crystal; space group; method; result
NaY5W12O32; No. 10; r2SCAN; magnetic moment per formula unit 0.00 μB
CrFeP2; No. 26; r2SCAN; magnetic moment 0.00 μB per formula unit